| crystal | symmetry | method | unit cell volume (5 atoms) [Å³] | volume per atom [Å³] |
|---|---|---|---|---|
| LuYO3 | P3m1 | SevenNet-0 (machine-learned potential) | 66.59 | 13.32 |